{"compound": "orthorhombic Cs2ThF6", "space_group": "Immm", "method": "r2SCAN", "remark": "without LO-TO splitting", "ω_max(Γ) [cm-1]": 464}
{"compound": "Ca2As3PN8", "space_group": "P1", "method": "PBEsol", "formation energy [eV/atom]": -0.3}
{"compound": "beta-PbO", "space_group": "Pbcm", "system": "(100) face, outermost layer Pb, subsurface O", "method": "r2SCAN+rVV10", "γ_surf [J/m^2]": 0.2}
{"compound": "rhombohedral Rb2LiGaF6", "space_group": "R-3m", "method": "r2SCAN", "conduction-band Fröhlich electron–phonon coupling constant": 4.57, "electron polaron stabilization energy [meV]": 213, "electron polaron mass [mₑ]": 1.9, "hole Fröhlich coupling constant": 17.2, "average LO phonon energy [meV]": 44}
{"compound": "orthorhombic La2SnS5", "space_group": "Pbam", "system": "tin-site antimony (Sb_{Sn})", "method": "DD-RSH-CAM", "charge-state transition level (+1/0) referenced to the VBM [eV]": 0.50, "donor ionization energy (+1/0) [eV]": 0.14, "acceptor ionization energy (0/−1) [eV]": 0.58, "charge-state transition level (0/−1) under the CBM [eV]": 0.07}
{"compound": "tetragonal PtPd8", "space_group": "I4/mmm", "system": "(001) face, 3.9 Å film", "method": "PBEsol", "DOS within ~0.2 eV of EF [states/eV per atom]": 2.019}
{"compound": "BaCdMnO4", "space_group": "Fmm2", "method": "HSE06", "computed E_gap [eV]": 2.0}
{"compound": "trigonal Mg2SiO4", "space_group": "P-3m1", "system": "antisite magnesium on the silicon sublattice (Mg_{Si})", "method": "HSE06", "charge-state transition level (−1/−2) referenced to the VBM [eV]": 2.28, "charge-state transition level (−1/−2) under the CBM [eV]": 4.39}
{"compound": "rhombohedral Zn3InAlO6", "space_group": "R3m", "system": "positive charge carriers (holes)", "method": "r2SCAN + spin-orbit coupling", "S at carrier concentration 1e+18 cm⁻³ and T = 300 K [μV K⁻¹]": 628, "S at carrier concentration 1e+19 cm⁻³ and T = 300 K [μV K⁻¹]": 430, "S at carrier concentration 1e+20 cm⁻³ and T = 300 K [μV K⁻¹]": 238, "S at carrier concentration 1e+21 cm⁻³ and T = 300 K [μV K⁻¹]": 61}
{"compound": "ZrFe4Pd", "space_group": "F-43m", "method": "rev-vdW-DF2", "formation energy [eV/atom]": -0.2}
{"compound": "orthorhombic BaSr3Pd", "space_group": "Cmmm", "method": "r2SCAN+rVV10", "unscreened Drude plasma frequency ħω_p [eV]": 1.74, "unscreened plasma energy (minimum over polarisation directions) [eV]": 1.56, "lowest volume plasmon energy Ep [eV]": 5.26, "−ε′/ε″ (633 nm)": 0.88, "solar-weighted absorptance of an optically thick sample [%]": 40, "visible light transmission (VLT) through a 10 nm film [%]": 54}
{"compound": "cubic CmCo2", "space_group": "Fd-3m", "system": "on the lattice of CmPt2", "method": "r2SCAN", "remark": "without LO-TO splitting", "ω_max(Γ) [cm-1]": 162}
{"compound": "MgZr4(PO4)6", "space_group": "Pc", "method": "HSE06", "computed Eg^dir [eV]": 6.39, "computed SOC-corrected band gap [eV]": 6.36}
{"compound": "Sr2CrReO6", "space_group": "Fm-3m", "method": "r2SCAN+U", "Bader volume averaged over Sr sites [Å³]": 15.5, "Bader volume averaged over Cr sites [Å³]": 7.3, "Bader volume averaged over Re sites [Å³]": 9.8, "Bader volume averaged over O sites [Å³]": 11.9}
{"compound": "MAX-phase Zr2GaC", "method": "r2SCAN", "principal EFG component Vzz at the Zr site [×10²¹ V/m²]": 2.96, "(Vxx − Vyy)/Vzz at the Zr site": 0.00, "magnitude of the Zr quadrupole coupling constant [MHz]": 12.6, "highest ν_NQR(Zr) [MHz]": 3.78, "principal EFG component Vzz at the Ga site [×10²¹ V/m²]": -17.4, "(Vxx − Vyy)/Vzz at the Ga site": 0.00}
{"compound": "monoclinic Na2VOF4", "space_group": "C2/c", "method": "r2SCAN+U", "modulus of rigidity [GPa]": 19.1, "modulus of elasticity [GPa]": 50.3, "Poisson's ratio ν": 0.32, "D_calc [g/cc]": 3.03, "bulk modulus [GPa]": 44.0, "universal anisotropy index A^U": 1.3}